DFT results

| crystal | space group | functional | result |
|---|---|---|---|
| S | C2 | PBE+D3(BJ) | conventional cell volume 143.0 Å³; number of atoms in the cell 6 |
| Lu3SeS2 | P-3m1 | r²SCAN | conventional cell volume (6 atoms) 121.1 Å³ |